compound & space group & theory & result \\
\hline
La2NiMnO6 & I4/m & DFT (PBE) & unit cell volume (20 atoms) 234.4 Å³; volume per atom 11.72 Å³ \\
Ag$_{2}$S & P2$_{1}$2$_{1}$2$_{1}$ & DFT (PBEsol) & conventional cell volume 208.4 Å³; number of formula units Z 4; volume per atom 17.37 Å³ \\
Ti$_{4}$Se$_{5}$ & I4/m & DFT (r2SCAN) & volume of the conventional unit cell 340.3 Å³; number of atoms in the cell 18 \\
ZrSn$_{2}$GeO$_{8}$ & I-4 & DFT (PBE) & unit cell volume (Z = 2) 270.8 Å³ \\